DFT results

Q: What does BEEF-vdW give for the point defect Nb_{Sc} in ScZrRuIn in P4mm, #99 (1-in-8 replacement) (remark: doubtful: it includes the strain energy of another functional's geometry)?
A: The substitution energy E_sub is 1.57 eV.

Task: estimate the r²SCAN+rVV10 result for NiIn in P6₃/mmc, #194.
Answer: atomic volume 17.1 Å3/atom